Q: What does MACE-MPA-0 (machine-learned potential) give for delafossite AgTaN2 in R-3m?
A: The volume of the conventional unit cell (hexagonal axes, 12 atoms) is 166.0 Å³.

Task: estimate the DFT-r2SCAN result for Sr2MgWO6 in I4/m.
Answer: cell volume V 247.4 Å³ and number of formula units Z 2